DFT results

crystal & symmetry & theory & result \\
\hline
monoclinic NiNa₂KO₂ & P2₁/c, #14 & r2SCAN shifted to the HSE06 gap & refractive index along the b axis at 589 nm 1.76; principal index of refraction at λ = 589 nm with vibration direction 8° from c 1.77; RI at 589 nm (almost normal to the bc plane) 1.82 \\
rhombohedral TiPu₃Tl₄S₈ & R3̄m, #166 & r2SCAN+rVV10 shifted to the HSE06 gap & ordinary refractive index at 589 nm 4.07; refractive index along the c axis at 589 nm 3.09 \\
monoclinic C₈H₈Br₂N₂O₃ & Cc, #9 & r2SCAN+rVV10 shifted to the HSE06 gap & principal index of refraction at λ = 589 nm with vibration direction 33° from c 1.71; refractive index at 589 nm in a direction 30° from the a axis 1.75; refractive index along the b axis at 589 nm 1.81 \\
6H-Ru₂NdBa₃O₉ & - & r2SCAN shifted to the HSE06 gap & ordinary refractive index at 589 nm 2.19; refractive index along the c axis at 589 nm 2.75 \\
monoclinic C₁₄H₈F₆N₂ & P2₁/c, #14 & r2SCAN+rVV10 shifted to the HSE06 gap & refractive index at 589 nm in a direction 51° from the a axis 1.71; refractive index along the b axis at 589 nm 1.94; principal index of refraction at λ = 589 nm with vibration direction 35° from c 2.04 \\
triclinic V₄O₃F₉ & P1, #1 & r2SCAN+U shifted to the HSE06 gap & n (λ = 589 nm, E at 46° to b) 1.73; refractive index at 589 nm in a direction 20° from the a axis 2.13; principal index of refraction at λ = 589 nm with vibration direction 42° from c 2.36 \\
orthorhombic C₇H₇NO₄ & Pna2₁, #33 & r2SCAN+rVV10 shifted to the HSE06 gap & refractive index na at 589 nm 1.93; refractive index along the b axis at 589 nm 2.00; refractive index along the c axis at 589 nm 1.65 \\
orthorhombic TaCuAg₂S₄ & Pmn2₁, #31 & r2SCAN shifted to the HSE06 gap & refractive index na at 589 nm 3.18; refractive index along the b axis at 589 nm 3.09; refractive index along the c axis at 589 nm 3.33 \\